DFT results

* rhombohedral SrPtSi₂ (#166): r²SCAN plasma energy ħω_p 4.62 eV, rms electron group velocity at E_F 7.96 ×10⁵ m/s, resistivity–mean free path product (ρλ) 18.6 ×10⁻¹⁶ Ω m², min. plasma freq. 3.33 eV, ω_p,max 5.15 eV, resistivity–mean free path product along the best axis 15.1 ×10⁻¹⁶ Ω m²
* orthorhombic TaRh (#51): N12 DOS near E_F (about ±0.4 eV) 0.837 states/eV per atom